Calculated properties

According to hybrid DFT (HSE06), NbCoLaCaO₆ (space group #7) has a total magnetic moment per formula unit of 0.00 μB.